Calculated properties

Calculations on Ag3GaSnO5 (space group No. 36) with r2SCAN+rVV10 yield a unit cell volume (Z = 8) of 1062 Å³.
Calculations on AlGaN2 (space group Cm) with GGA-PBE yield a unit cell volume of 268.7 Å³ and a number of atoms in the cell of 24.
With HSE, we obtain for FePtPdNi5 (space group P4/mmm) a unit cell volume of 98.44 Å³, a number of formula units Z of 1 and a volume per atom of 12.30 Å³.
Calculations on C20H8Se2 (space group No. 14) with r2SCAN+D3(BJ) yield a unit cell volume of 648.5 Å³ and a number of formula units Z of 2.
With rev-vdW-DF2, we obtain for Cs2InSbCl6 (space group No. 225) a unit cell volume (Z = 4) of 1382 Å³.
Calculations on Zr4Zn3Al (space group No. 123) with SevenNet-l3i5 (machine-learned potential) yield a unit cell volume of 150.4 Å³ and a number of atoms in the cell of 8.
Calculations on ordered InP0.5As0.25Sb0.25 (space group No. 115) with r²SCAN yield a unit cell volume (8 atoms) of 229.0 Å³.
Calculations on Co2Cu2Ag3Al (space group No. 99) with EAM (force field) (remark: doubtful: it relaxed to a cell whose proportions differ from the given one's by over 8%) yield a unit cell volume (8 atoms) of 115.8 Å³ and a volume per atom of 14.48 Å³.